Q: What does r2SCAN+rVV10 give for the CuAu(101)/MoO<sub>2</sub>(−101) interface?
A: The work of separation is 0.80 J/m², the work of adhesion (at most twice the metal's surface energy) is 0.80 J/m², the contact angle is 115 degrees and the spacing is 2.03 Å.

Task: estimate the r²SCAN result for HfNi<sub>2</sub>Rh (space group P4/mmm).
Answer: volume 13.5 Å³/atom

Q: What does r²SCAN give for Sc<sub>5</sub>Ir<sub>4</sub>Si<sub>10</sub> (space group P4/mbm) (remark: metallic, and in good metals electrons carry most of the heat)?
A: The bulk over shear modulus is 2.35, the longitudinal sound speed is 5.93 km/s, the transverse sound speed is 3.09 km/s, the mean sound speed is 3.46 km/s, the Debye temperature is 405 K and the minimum lattice thermal conductivity is 1.0 W/(m K).

Q: What does r2SCAN+U give for LaCoTeO<sub>6</sub> (space group P312)?
A: The electrons per atom (filled shells, La 5d) is 1.0, the band centre from the valence band top (filled shells, La 5d) is -3.20 eV, the electrons per atom (filled shells, La 4f) is 0.2, the band centre from the valence band top (filled shells, La 4f) is -2.03 eV, the electrons per atom (filled shells, Co 3d) is 7.1 and the band centre from the valence band top (filled shells, Co 3d) is -1.83 eV.

Task: estimate the r²SCAN result for SrPd2Sb2 (space group P4/nmm).
Answer: width of the hyperbolic range of photon energy 0.00 eV, chroma C* 36, lightness L* 76, redness a* 3, yellowness b* 36 and least plasma energy over polarisations 2.57 eV

Task: estimate the r²SCAN result for ThRhH<sub>6</sub> (space group R-3m).
Answer: mean Bader basin volume (Th) 20.1 Å³, mean Bader basin volume (Rh) 16.1 Å³ and mean Bader basin volume (H) 5.5 Å³

Q: What does r2SCAN+rVV10 give for Ti<sub>3</sub>Te<sub>5</sub> (space group P-1)?
A: The net spin moment (with spin-orbit coupling) is 1.22 μB per formula unit.

Task: estimate the r²SCAN result for Cd<sub>2</sub>Zn<sub>3</sub>S<sub>4</sub>Se (space group R3m) (remark: doubtful).
Answer: lattice thermal conductivity along the c axis at 300 K 4.589 W/(m K)

Task: estimate the r2SCAN+rVV10 with HSE06 band edges result for the Rb<sub>Cs</sub> defect in Cs<sub>2</sub>RbGe<sub>2</sub>Br<sub>7</sub> (space group C2/m) (in equilibrium with the competing phases the host would decompose into).
Answer: formation energy with Fermi level at valence band top (charge 0) 0.12 eV

Task: estimate the HSE result for a (010) slab of AuSbTe (space group C2/c) (top layer AuSb, then Te, from the bulk band edges).
Answer: surface electron affinity 4.46 eV

Task: estimate the r2SCAN+rVV10 result for Ba<sub>3</sub>In<sub>4</sub>Bi<sub>2</sub> (space group C2/m).
Answer: bulk modulus 32 GPa

Q: What does r2SCAN shifted to the HSE06 gap give for elpasolite Rb<sub>2</sub>NaAlF<sub>6</sub>?
A: The onset of direct absorption at 10 per μm is 10.31 eV, the direct absorption at 589 nm is 0.00 per μm and the efficiency of an ideal solar cell 0.5 μm thick by direct absorption is 0.0 %.

Task: estimate the r2SCAN+U+rVV10 result for nickel tetrachloroaluminate (space group C2/c).
Answer: shear modulus 7.7 GPa, Young's modulus 19.2 GPa, Poisson ratio 0.25, density 2.45 g/cm³, hydrostatic bulk modulus 11.4 GPa and universal anisotropy index 2.4

Task: estimate the r2SCAN+rVV10 result for a (10-10) slab of Ba<sub>3</sub>Sr<sub>3</sub>Bi<sub>2</sub>N<sub>2</sub> (space group P6<sub>3</sub>/mmc).
Answer: surface energy 0.71 J/m2

Task: estimate the r2SCAN with HSE06 band edges result for the Cd<sub>i</sub> defect in CdZnS<sub>2</sub> (space group Pmc2<sub>1</sub>) (remark: further charges may be stable).
Answer: transition level above valence band (+2/+1) 1.90 eV, transition level below conduction band (+2/+1) 0.71 eV, transition level above valence band (+1/0) 2.06 eV and transition level below conduction band (+1/0) 0.56 eV

Q: What does derived from VASP (r2SCAN) and from the RPA on formation and cohesion (on r2SCAN's orbitals) give for Zr<sub>2</sub>AuBe<sub>2</sub> (space group P4/mbm)?
A: The excess of the RPA's formation energy over the functional's is 0.02 eV per atom.